Computed values

Within r2SCAN, monoclinic Cu2SeS3 (Pm, monoclinic) is found to have an energy above hull of 34 meV/atom, a cohesive energy of 3.36 eV/atom, a states at Fermi level of 0.44 per eV per atom, an unenhanced Sommerfeld coefficient of 6.18 mJ/(mol K²) and a density of 4.87 g/cm³.
tetragonal Al2PdHf2 (P4/mbm, tetragonal) was studied in r2SCAN, where its energy above hull equals 45 meV/atom, its cohesive energy equals 5.41 eV/atom, its states at Fermi level equals 0.35 per eV per atom, its unenhanced Sommerfeld coefficient equals 4.10 mJ/(mol K²), its density equals 9.60 g/cm³ and its formation energy with spin-orbit coupling equals -0.613 eV/atom.
Within r2SCAN+U, tetragonal Ni2Ca3O6 (I4/mmm, tetragonal) is found to have an energy above hull of 98 meV/atom, a states at Fermi level of 0.18 per eV per atom, an unenhanced Sommerfeld coefficient of 4.7 mJ/(mol K²) and a density of 4.29 g/cm³.
Within r2SCAN+rVV10, Mg7Bi3N2 (Cmmm) is found to have an energy above hull of 82 meV/atom, a cohesive energy of 3.01 eV/atom, a states at Fermi level of 0.31 per eV per atom, an unenhanced Sommerfeld coefficient of 8.6 mJ/(mol K²), a density of 5.89 g/cm³ and a formation energy with spin-orbit coupling of -0.513 eV/atom.
Within r2SCAN+rVV10, rhombohedral GeSb3Se6 (R3, rhombohedral) is found to have an energy above hull of 117 meV/atom, a cohesive energy of 3.03 eV/atom, a states at Fermi level of 0.30 per eV per atom, an unenhanced Sommerfeld coefficient of 7.1 mJ/(mol K²), a density of 5.04 g/cm³ and a formation energy with spin-orbit coupling of -0.165 eV/atom.
monoclinic SnInPd6Ba2 (C2/m, monoclinic) was studied in r2SCAN, where its energy above hull equals 54 meV/atom, its cohesive energy equals 4.05 eV/atom, its states at Fermi level equals 0.35 per eV per atom, its unenhanced Sommerfeld coefficient equals 8.2 mJ/(mol K²), its density equals 7.95 g/cm³ and its formation energy with spin-orbit coupling equals -0.609 eV/atom.
Within r2SCAN, La2MnGe3 (Fmmm) is found to have an energy above hull of 58 meV/atom, a cohesive energy of 4.52 eV/atom, a states at Fermi level of 0.44 per eV per atom, an unenhanced Sommerfeld coefficient of 6.18 mJ/(mol K²) and a density of 6.49 g/cm³.
Sr2CuP2 (C2/m) was studied in r2SCAN, where its energy above hull equals 59 meV/atom, its cohesive energy equals 3.87 eV/atom, its states at Fermi level equals 0.03 per eV per atom, its unenhanced Sommerfeld coefficient equals 0.30 mJ/(mol K²) and its density equals 4.35 g/cm³.
Within r2SCAN, tetragonal Sn3NiCa (I4mm, tetragonal) is found to have an energy above hull of 55 meV/atom, a cohesive energy of 3.66 eV/atom, a states at Fermi level of 0.32 per eV per atom, an unenhanced Sommerfeld coefficient of 3.75 mJ/(mol K²), a density of 6.37 g/cm³ and a formation energy with spin-orbit coupling of -0.360 eV/atom.
Within r2SCAN, tetragonal BiPt5Pd (P4/mmm, tetragonal) is found to have an energy above hull of 56 meV/atom, a cohesive energy of 5.01 eV/atom, a states at Fermi level of 0.87 per eV per atom, an unenhanced Sommerfeld coefficient of 14.42 mJ/(mol K²), a density of 17.38 g/cm³ and a formation energy with spin-orbit coupling of 0.010 eV/atom.
Within r2SCAN, Ba2UBe2P4 (C2/m) is found to have an energy above hull of 17 meV/atom, a cohesive energy of 4.44 eV/atom, a states at Fermi level of 0.16 per eV per atom, an unenhanced Sommerfeld coefficient of 3.51 mJ/(mol K²), a density of 5.32 g/cm³ and a formation energy with spin-orbit coupling of -1.040 eV/atom.
Within r2SCAN, hexagonal FeMnGe (P-62m, hexagonal) is found to have an energy above hull of 31 meV/atom, a cohesive energy of 4.05 eV/atom, a states at Fermi level of 0.61 per eV per atom, an unenhanced Sommerfeld coefficient of 4.29 mJ/(mol K²) and a density of 7.74 g/cm³.
Within r2SCAN, tetragonal Sn6Ru4Ce (I-42m, tetragonal) is found to have an energy above hull of 0.0 meV/atom, a cohesive energy of 4.79 eV/atom, a states at Fermi level of 0.46 per eV per atom, an unenhanced Sommerfeld coefficient of 11.8 mJ/(mol K²), a density of 8.96 g/cm³ and a formation energy with spin-orbit coupling of -0.355 eV/atom.
Within r2SCAN+rVV10, rhombohedral Pt3PdSe8 (R-3m, rhombohedral) is found to have an energy above hull of 18 meV/atom, a cohesive energy of 4.10 eV/atom, a states at Fermi level of 0.06 per eV per atom, an unenhanced Sommerfeld coefficient of 1.8 mJ/(mol K²), a density of 8.12 g/cm³ and a formation energy with spin-orbit coupling of -0.389 eV/atom.
monoclinic Ba4AsSBr2 (P2/m, monoclinic) was studied in r2SCAN+rVV10, where its energy above hull equals 0.0 meV/atom, its cohesive energy equals 4.30 eV/atom, its states at Fermi level equals 0.30 per eV per atom, its unenhanced Sommerfeld coefficient equals 5.60 mJ/(mol K²) and its density equals 4.76 g/cm³.
Within r2SCAN, Cu8Au2Ge (C2/m) is found to have an energy above hull of 75 meV/atom, a cohesive energy of 3.76 eV/atom, a states at Fermi level of 0.31 per eV per atom, an unenhanced Sommerfeld coefficient of 8.0 mJ/(mol K²), a density of 10.8 g/cm³ and a formation energy with spin-orbit coupling of 0.038 eV/atom.
Within r2SCAN, hexagonal CuCrMg14 (P-6m2, hexagonal) is found to have an energy above hull of 71 meV/atom, a cohesive energy of 1.91 eV/atom, a states at Fermi level of 0.33 per eV per atom, an unenhanced Sommerfeld coefficient of 12.3 mJ/(mol K²) and a density of 2.25 g/cm³.
Within r2SCAN, La2Pt3CuP4 (P-4m2) is found to have an energy above hull of 82 meV/atom, a cohesive energy of 5.32 eV/atom, a states at Fermi level of 0.24 per eV per atom, an unenhanced Sommerfeld coefficient of 5.6 mJ/(mol K²), a density of 9.80 g/cm³ and a formation energy with spin-orbit coupling of -1.077 eV/atom.
Within r2SCAN+rVV10, rhombohedral Bi2Sb2S3 (R-3m, rhombohedral) is found to have an energy above hull of 36 meV/atom, a cohesive energy of 3.13 eV/atom, a states at Fermi level of 0.03 per eV per atom, an unenhanced Sommerfeld coefficient of 0.42 mJ/(mol K²), a density of 6.48 g/cm³ and a formation energy with spin-orbit coupling of -0.214 eV/atom.
Within r2SCAN, Y2NiIr3P4 (P-4m2) is found to have an energy above hull of 86 meV/atom, a cohesive energy of 5.84 eV/atom, a states at Fermi level of 0.42 per eV per atom, an unenhanced Sommerfeld coefficient of 9.9 mJ/(mol K²), a density of 9.83 g/cm³ and a formation energy with spin-orbit coupling of -1.051 eV/atom.
Within r2SCAN, orthorhombic Al3Au5La2 (Ibam, orthorhombic) is found to have an energy above hull of 43 meV/atom, a cohesive energy of 4.34 eV/atom, a states at Fermi level of 0.55 per eV per atom, an unenhanced Sommerfeld coefficient of 12.9 mJ/(mol K²), a density of 10.53 g/cm³ and a formation energy with spin-orbit coupling of -0.797 eV/atom.
Within r2SCAN, tetragonal Rh2ScCa (P4/mmm, tetragonal) is found to have an energy above hull of 20 meV/atom, a cohesive energy of 4.97 eV/atom, a states at Fermi level of 0.34 per eV per atom, an unenhanced Sommerfeld coefficient of 3.20 mJ/(mol K²) and a density of 6.69 g/cm³.
HfZrZn2 (P4/mmm) was studied in r2SCAN, where its energy above hull equals 19 meV/atom, its cohesive energy equals 4.03 eV/atom, its states at Fermi level equals 0.20 per eV per atom, its unenhanced Sommerfeld coefficient equals 1.84 mJ/(mol K²), its density equals 9.24 g/cm³ and its formation energy with spin-orbit coupling equals -0.279 eV/atom.
LaY2InN (P4/mmm) was studied in r2SCAN, where its energy above hull equals 46 meV/atom, its cohesive energy equals 4.96 eV/atom, its states at Fermi level equals 0.41 per eV per atom, its unenhanced Sommerfeld coefficient equals 4.85 mJ/(mol K²) and its density equals 6.16 g/cm³.
orthorhombic Al2YbCeO6 (Imm2, orthorhombic) was studied in r2SCAN+U, where its energy above hull equals 17 meV/atom, its states at Fermi level equals 0.93 per eV per atom, its unenhanced Sommerfeld coefficient equals 21.9 mJ/(mol K²) and its density equals 7.43 g/cm³.
Within r2SCAN, tetragonal Sc4PSe3 (I4/mmm, tetragonal) is found to have an energy above hull of 23 meV/atom, a cohesive energy of 5.22 eV/atom, a states at Fermi level of 0.41 per eV per atom, an unenhanced Sommerfeld coefficient of 7.68 mJ/(mol K²) and a density of 4.65 g/cm³.
monoclinic V2PdS6 (C2/m, monoclinic) was studied in r2SCAN+rVV10, where its energy above hull equals 70 meV/atom, its cohesive energy equals 4.39 eV/atom, its states at Fermi level equals 0.15 per eV per atom, its unenhanced Sommerfeld coefficient equals 3.24 mJ/(mol K²) and its density equals 4.21 g/cm³.
Within r2SCAN, Sc5Rh2Al4 (Pbam) is found to have an energy above hull of 31 meV/atom, a cohesive energy of 4.85 eV/atom, a states at Fermi level of 0.48 per eV per atom, an unenhanced Sommerfeld coefficient of 12.4 mJ/(mol K²) and a density of 4.38 g/cm³.
orthorhombic Ti3HfSe (Pnma, orthorhombic) was studied in r2SCAN, where its energy above hull equals 50 meV/atom, its cohesive energy equals 5.12 eV/atom, its states at Fermi level equals 0.78 per eV per atom, its unenhanced Sommerfeld coefficient equals 9.25 mJ/(mol K²), its density equals 7.56 g/cm³ and its formation energy with spin-orbit coupling equals -0.533 eV/atom.
trigonal Zn3ZrSc2 (P-3m1, trigonal) was studied in r2SCAN, where its energy above hull equals 17 meV/atom, its cohesive energy equals 3.39 eV/atom, its states at Fermi level equals 0.65 per eV per atom, its unenhanced Sommerfeld coefficient equals 9.24 mJ/(mol K²) and its density equals 5.67 g/cm³.
rhombohedral SnSc2N (R-3m, rhombohedral) was studied in r2SCAN, where its energy above hull equals 48 meV/atom, its cohesive energy equals 5.42 eV/atom, its states at Fermi level equals 0.27 per eV per atom, its unenhanced Sommerfeld coefficient equals 2.52 mJ/(mol K²), its density equals 5.44 g/cm³ and its formation energy with spin-orbit coupling equals -1.389 eV/atom.
cubic Zn4Pt (Im-3m, cubic) was studied in r2SCAN, where its energy above hull equals 70 meV/atom, its cohesive energy equals 2.61 eV/atom, its states at Fermi level equals 0.11 per eV per atom, its unenhanced Sommerfeld coefficient equals 1.30 mJ/(mol K²), its density equals 8.11 g/cm³ and its formation energy with spin-orbit coupling equals -0.297 eV/atom.